Computed values

cubic TcTiSrBaO$_6$ (F$\bar{4}$3m) by r²SCANh → magnetic moment 0.00 μB/formula unit
monoclinic Sc$_5$S$_7$ (scandium sulfide) (C2/m) by r2SCAN → magnetic moment 0.00 μB/formula unit
orthorhombic Ni$_2$Pt$_3$ intermetallic (Immm) by r2SCAN → magnetic moment 2.94 μB/formula unit
Fe2Pt6CuAg (Cm) by v2-sregTM (remark: another spin order may be lower) → magnetic moment 7.87 μB/formula unit
LaCoO3 (Pnma) by HSE06 → magnetic moment 0.00 μB/formula unit
L12 Pd$_3$Fe by rVV10 → magnetic moment 4.25 μB/formula unit
Mg2Mn2Al4Mo3O16 (P63mc) by HSE06 (remark: the magnetic order is undecided) → magnetic moment 0.00 μB/formula unit
tetragonal LaMnFeGe$_2$ (lanthanum manganese iron germanide) (I$\bar{4}$m2) by LAK (remark: other calculations of this phase find no net moment) → magnetic moment 6.59 μB/formula unit
LaPtSi3 (I4mm) by PBEsol → magnetic moment 0.00 μB/formula unit
UNb4N5 (P63/mmc) by r2SCAN (remark: the magnetic order is undecided) → magnetic moment 1.89 μB/formula unit
rhombohedral Sc$_3$Ti$_{13}$C$_8$ (scandium titanium carbide) (R$\bar{3}$m) by r2SCAN → magnetic moment 0.00 μB/formula unit
tetragonal LaInO (lanthanum indium oxide) (P4/nmm) by r2SCAN → magnetic moment 0.00 μB/formula unit